Ba3Au2O6 (I4/mmm) by DFT-PBEsol -> density 8.233 g/cm³, mean distance to the nearest neighbour 2.245 Å, lattice constant a 4.079 Å, mean distance from the Au site to its 5 nearest neighbours 2.111 Å
AlY (Pm$\bar{3}$m) by PET-OMAD, quasi-harmonic to first order, on a structure that the potential relaxed and DFT didn't -> thermal expansion along c at 300 K by a learned potential 13.3 10⁻⁶/K
LiLuF4 (I41/a) by DFT-r2SCAN -> density 6.20 g/cm³, energy above competing phases -21 meV/atom [measured: density = 6.19 g/cm³ (scheelite, single crystal)]
BeCoF4 (I-4), double counting: following, kelvin: 600 by PBEsol+DMFT at 600 K -> magnetic ions' share of the states at the poorer edge of the gap by DMFT, taken as 0 if there is no gap or a wide band sets it 89 %, mean lasting moment of the Co atoms by DMFT 2.9 μB
RbI$_2$Br (Pnma) by r2SCAN+rVV10 -> energy of formation -1.01 eV per atom
Cs2LiAlF6 (P-3m1) by DFT-r2SCAN -> volume 16.5 Å³ per atom
ZrBr (R$\bar{3}$m) by DFT-r2SCAN (remark: doubtful) -> density of states within about 0.2 eV of the Fermi level 0.170 states/eV per atom
YScGaN3 (P3m1), -2.25% biaxial strain in the (0001) plane by PBEsol on HSE06 bands + SOC -> electron mobility at 300 K (mean over directions) 356.0 cm²/(V s), electron mobility at 300 K (in the strained plane, on average) 361.0 cm²/(V s), electron mobility at 300 K (normal to the strained plane) 346.0 cm²/(V s), hole mobility at 300 K (mean over directions) 171.3 cm²/(V s), hole mobility at 300 K (in the strained plane, on average) 88.29 cm²/(V s), hole mobility at 300 K (normal to the strained plane) 337.4 cm²/(V s)
NbI$_5$ (I4) by r2SCAN+rVV10 -> energy of formation -0.48 eV per atom [measured: NbI5 (phase not stated): formation enthalpy = -268.6 kJ/mol (298 K)]
SnPbI$_6$ (R3), nanosheet, 1-layer by PET-OMAD-S+D3(BJ) (machine-learned potential) -> cleavage energy 0.39 J/m²
NiMo$_3$ (Pm$\bar{3}$m) by MACE-MPA-0 (machine-learned potential) -> longitudinal speed of sound in a polycrystal 5.788 km/s, transverse speed of sound in a polycrystal 2.444 km/s, elastic Debye temperature 337.9 K
Nb$_2$Si (I4/mcm), (101) facet by DFT-r2SCAN -> work function 3.84 eV